Calculated properties

[r2SCAN] SrCuTeO6 (P-31c): unit cell volume (Z = 2) = 244.0 Å³
[r2SCAN+rVV10] Cd3AsI2Cl (Pm): cell volume = 229.2 Å³, number of formula units Z = 1, volume per atom = 32.75 Å³
[LDA] Sn2Pb2P2BrCl (P2/m): unit cell volume = 208.7 Å³, number of formula units Z = 1
[PET-OMAD-S (machine-learned potential)] PdSi (P4/nmm): unit cell volume (4 atoms) = 55.91 Å³